We ran r2SCAN+rVV10 on Ni2OH2 in Cmm2, No. 35 (remark: the magnetic order is undecided) and found that its total magnetization per formula unit is 1.49 μB. We ran r²SCAN on In2CuTm in I4/mmm, No. 139 (remark: 4f moments left out) and found that its total magnetization per formula unit is 0.00 μB. We ran r2SCAN+U on CrO2 in Pnma, No. 62 and found that its total magnetization per formula unit is 2.00 μB. When InAgAuCo in F-43m, No. 216 is calculated with r²SCAN (remark: not the ground state), the total magnetization per formula unit is 1.87 μB. We ran PW91 on AlCo4Ge in P-6m2, No. 187 (remark: another spin order may be lower) and found that its total magnetization per formula unit is 2.98 μB. When W2Ta in P-3m1, No. 164 is calculated with r²SCAN, the total magnetization per formula unit is 0.00 μB. We ran r²SCAN on MnPbNaH6 in F-43m, No. 216 (remark: another spin order may be lower) and found that its total magnetization per formula unit is 2.00 μB. When Ni3Co3RuMn in Amm2, No. 38 is calculated with GGA-PBEsol (remark: another spin order may be lower), the total magnetization per formula unit is 8.02 μB.